Calculated properties

Ti$_2$MnSi$_3$ in P6$_3$/mmc, no. 194; r²SCAN; volume per atom 13.1 Å^3/atom
Fr₂AgGaF₆ in Fm3̄m; r²SCAN; volume per atom 17.6 Å^3/atom
CaMn(PO4)2 in C2/m; r²SCAN+U; volume per atom 11.6 Å^3/atom
Ni2SnCuIn2 in P-6m2; r²SCAN+rVV10; volume per atom 16.9 Å^3/atom